formula, space group, system, theory, remark, ΔH_sol (elemental solute reference) [eV]
LaNiBN, "P4/nmm, #129", dilute Cu solute, r2SCAN, it replaces Ni; with a chemical potential of -0.26 eV for the replaced atom, 0.58